Simulation summary

r²SCAN run on Al3NiPt2 (P-4m2), substitutional Pd impurity at the Pt site (PdPt), 1 in 8 finished: density of states within about 0.4 eV of the Fermi level = 0.474 states/eV per atom
HSE06 run on AsTa3 (P1), neutral As interstitial (As_i), 32-atom cell finished: density of states within about 0.4 eV of the Fermi level = 0.415 states/eV per atom
r²SCAN+SOC run on AsGaHgTe (Cm) finished: density of states within about 0.4 eV of the Fermi level = 0.077 states/eV per atom
r²SCAN run on CaMg14Hf (P4/mmm) finished: density of states within about 0.4 eV of the Fermi level = 0.526 states/eV per atom